Simulation summary

- KMn(SO4)2 [C2/m]: r2SCAN+U potassium electric field gradient (V_zz) -1.42 ×10²¹ V/m², (V_xx − V_yy)/V_zz at the K site 0.00, absolute value of the nuclear quadrupole coupling constant of potassium 2.06 MHz, highest K NQR frequency 1.03 MHz, manganese electric field gradient (V_zz) -5.98 ×10²¹ V/m², (V_xx − V_yy)/V_zz at the Mn site 0.13
- NaInCr4S8 [F-43m]: DFT (r2SCAN) sodium electric field gradient (V_zz) 0.00 ×10²¹ V/m², indium electric field gradient (V_zz) 0.00 ×10²¹ V/m², chromium electric field gradient (V_zz) -1.28 ×10²¹ V/m², (V_xx − V_yy)/V_zz at the Cr site 0.00, absolute value of the nuclear quadrupole coupling constant of chromium 4.64 MHz, highest Cr NQR frequency 2.32 MHz
- Ca2Pd2Sn [C2/c, No. 15]: DFT (r2SCAN) calcium electric field gradient (V_zz) 2.12 ×10²¹ V/m², (V_xx − V_yy)/V_zz at the Ca site 0.80, absolute value of the nuclear quadrupole coupling constant of calcium 2.09 MHz, highest Ca NQR frequency 0.418 MHz, palladium electric field gradient (V_zz) 11.7 ×10²¹ V/m², (V_xx − V_yy)/V_zz at the Pd site 0.48
- C32H34N2O2S2 [P-1, No. 2]: r2SCAN+rVV10 oxygen electric field gradient (V_zz) -14.1 ×10²¹ V/m², (V_xx − V_yy)/V_zz at the O site 0.15, absolute value of the nuclear quadrupole coupling constant of oxygen 8.74 MHz, highest O NQR frequency 2.61 MHz, nitrogen electric field gradient (V_zz) -8.45 ×10²¹ V/m², (V_xx − V_yy)/V_zz at the N site 0.13
- BaIr4B4 [P42/n]: DFT (r2SCAN) barium electric field gradient (V_zz) 15.5 ×10²¹ V/m², (V_xx − V_yy)/V_zz at the Ba site 0.00, absolute value of the nuclear quadrupole coupling constant of barium 88.5 MHz, highest Ba NQR frequency 44.2 MHz, boron electric field gradient (V_zz) 1.34 ×10²¹ V/m², (V_xx − V_yy)/V_zz at the B site 0.81
- Hf4BTe5 [C2/m, No. 12]: r2SCAN+rVV10 boron electric field gradient (V_zz) -0.33 ×10²¹ V/m², (V_xx − V_yy)/V_zz at the B site 0.38, absolute value of the nuclear quadrupole coupling constant of boron 0.328 MHz, highest B NQR frequency 0.168 MHz
- C7H12O10SZn [Cc, No. 9]: r2SCAN+rVV10 zinc electric field gradient (V_zz) 3.38 ×10²¹ V/m², (V_xx − V_yy)/V_zz at the Zn site 0.24, absolute value of the nuclear quadrupole coupling constant of zinc 9.96 MHz, highest Zn NQR frequency 2.96 MHz, sulfur electric field gradient (V_zz) -3.01 ×10²¹ V/m², (V_xx − V_yy)/V_zz at the S site 0.13
- C12H16Cu3N16O2 [C2/m, No. 12]: r2SCAN+rVV10 oxygen electric field gradient (V_zz) -19.4 ×10²¹ V/m², (V_xx − V_yy)/V_zz at the O site 0.75, absolute value of the nuclear quadrupole coupling constant of oxygen 12.0 MHz, highest O NQR frequency 3.30 MHz
- NaHg2GaF8 [P2/m, No. 10]: DFT (r2SCAN) sodium electric field gradient (V_zz) -1.91 ×10²¹ V/m², (V_xx − V_yy)/V_zz at the Na site 0.83, absolute value of the nuclear quadrupole coupling constant of sodium 4.81 MHz, highest Na NQR frequency 2.67 MHz, gallium electric field gradient (V_zz) 3.60 ×10²¹ V/m², (V_xx − V_yy)/V_zz at the Ga site 0.66
- Nb2VB6 [P6/mmm, No. 191]: DFT (r2SCAN) niobium electric field gradient (V_zz) 5.05 ×10²¹ V/m², (V_xx − V_yy)/V_zz at the Nb site 0.00, absolute value of the nuclear quadrupole coupling constant of niobium 39.1 MHz, highest Nb NQR frequency 6.51 MHz, vanadium electric field gradient (V_zz) 1.39 ×10²¹ V/m², (V_xx − V_yy)/V_zz at the V site 0.00
- RbHgTaBr6 [P-31c]: r2SCAN+rVV10 rubidium electric field gradient (V_zz) 1.91 ×10²¹ V/m², (V_xx − V_yy)/V_zz at the Rb site 0.00, absolute value of the nuclear quadrupole coupling constant of rubidium 6.15 MHz, highest Rb NQR frequency 3.08 MHz, tantalum electric field gradient (V_zz) 2.40 ×10²¹ V/m², (V_xx − V_yy)/V_zz at the Ta site 0.00
- ScIrF6 [R-3]: DFT (r2SCAN) scandium electric field gradient (V_zz) -0.73 ×10²¹ V/m², (V_xx − V_yy)/V_zz at the Sc site 0.00, absolute value of the nuclear quadrupole coupling constant of scandium 3.90 MHz, highest Sc NQR frequency 0.836 MHz, fluorine electric field gradient (V_zz) 15.3 ×10²¹ V/m², (V_xx − V_yy)/V_zz at the F site 0.13
- Ca2AgGa3 [Fmmm]: DFT (r2SCAN) silver electric field gradient (V_zz) 14.5 ×10²¹ V/m², (V_xx − V_yy)/V_zz at the Ag site 0.05
- TaNb12Sb3 [Pmmm, No. 47]: DFT (r2SCAN) tantalum electric field gradient (V_zz) -5.24 ×10²¹ V/m², (V_xx − V_yy)/V_zz at the Ta site 0.15, absolute value of the nuclear quadrupole coupling constant of tantalum 402 MHz, highest Ta NQR frequency 85.9 MHz
- Hf2Rh2Ag [P4/mbm, No. 127]: DFT (r2SCAN) hafnium electric field gradient (V_zz) 15.9 ×10²¹ V/m², (V_xx − V_yy)/V_zz at the Hf site 0.43, absolute value of the nuclear quadrupole coupling constant of hafnium 1298 MHz, highest Hf NQR frequency 273 MHz, rhodium electric field gradient (V_zz) 5.25 ×10²¹ V/m², (V_xx − V_yy)/V_zz at the Rh site 0.31
- C2H5CdN3O5S [P-1, No. 2]: r2SCAN+rVV10 sulfur electric field gradient (V_zz) 1.25 ×10²¹ V/m², (V_xx − V_yy)/V_zz at the S site 1, absolute value of the nuclear quadrupole coupling constant of sulfur 2.10 MHz, highest S NQR frequency 1.21 MHz
- Cu2NiTaO6 [P1, No. 1]: r2SCAN+U nickel electric field gradient (V_zz) 5.34 ×10²¹ V/m², (V_xx − V_yy)/V_zz at the Ni site 0.10, absolute value of the nuclear quadrupole coupling constant of nickel 20.9 MHz, highest Ni NQR frequency 10.5 MHz, tantalum electric field gradient (V_zz) 14.8 ×10²¹ V/m², (V_xx − V_yy)/V_zz at the Ta site 0.38
- TiV2Pd9 [P4/mmm]: DFT (r2SCAN) titanium electric field gradient (V_zz) -0.44 ×10²¹ V/m², (V_xx − V_yy)/V_zz at the Ti site 0.00, absolute value of the nuclear quadrupole coupling constant of titanium 2.60 MHz, highest Ti NQR frequency 0.557 MHz, vanadium electric field gradient (V_zz) -0.23 ×10²¹ V/m², (V_xx − V_yy)/V_zz at the V site 0.00
- C7H4O6Ru [P21/c]: r2SCAN+rVV10 ruthenium electric field gradient (V_zz) -9.39 ×10²¹ V/m², (V_xx − V_yy)/V_zz at the Ru site 0.85, absolute value of the nuclear quadrupole coupling constant of ruthenium 104 MHz, highest Ru NQR frequency 28.3 MHz
- Ba3LaRhO6 [R-3c, No. 167]: DFT (r2SCAN) barium electric field gradient (V_zz) -12.3 ×10²¹ V/m², (V_xx − V_yy)/V_zz at the Ba site 0.98, absolute value of the nuclear quadrupole coupling constant of barium 70.3 MHz, highest Ba NQR frequency 40.4 MHz, lanthanum electric field gradient (V_zz) -39.5 ×10²¹ V/m², (V_xx − V_yy)/V_zz at the La site 0.00
- In7Bi [Fm-3m, No. 225]: DFT (r2SCAN) bismuth electric field gradient (V_zz) 0.00 ×10²¹ V/m²
- Cs2LiMnCl6 [C2/m, No. 12]: r2SCAN+U+rVV10 cesium electric field gradient (V_zz) 4.09 ×10²¹ V/m², (V_xx − V_yy)/V_zz at the Cs site 0.62, absolute value of the nuclear quadrupole coupling constant of cesium 0.339 MHz, highest Cs NQR frequency 0.070 MHz, lithium electric field gradient (V_zz) -0.071 ×10²¹ V/m², (V_xx − V_yy)/V_zz at the Li site 0.58
- YNb3Se6 [P63/mcm, No. 193]: DFT (r2SCAN) yttrium electric field gradient (V_zz) -7.82 ×10²¹ V/m², (V_xx − V_yy)/V_zz at the Y site 0.00, selenium electric field gradient (V_zz) -3.29 ×10²¹ V/m², (V_xx − V_yy)/V_zz at the Se site 0.92
- EuMg5As4 [P-3m1, No. 164]: DFT (r2SCAN) europium electric field gradient (V_zz) -1.64 ×10²¹ V/m², (V_xx − V_yy)/V_zz at the Eu site 0.00, absolute value of the nuclear quadrupole coupling constant of europium 35.8 MHz, highest Eu NQR frequency 10.7 MHz